Calculations on TaNb5Al7 (R3m, No. 160) with r²SCAN yield a unit cell volume (hexagonal axes) of 632.8 Å³, a number of formula units Z of 3 and a volume per atom of 16.22 Å³.